| compound | symmetry | method | unit-cell volume (8 atoms) [Å³] | volume per atom [Å³] |
|---|---|---|---|---|
| AsCsNaRb | P63mc | r2SCAN+rVV10 | 296.9 | 37.11 |